DFT results

We ran r2SCAN+U+rVV10 on TlCuMnCl5 [#15] and found that its field gradient Vzz (Mn) is -2.90 ×10²¹ V/m², its field gradient's asymmetry (Mn) is 0.64, its quadrupole coupling size (Mn) is 23.1 MHz and its highest NQR line (Mn) is 6.50 MHz.
In experiments on RbBr (Fm-3m), the static permittivity is 4.88 (single crystal, 298 K). We ran RPBE on B1 rubidium bromide and found that its static dielectric constant is 6.8.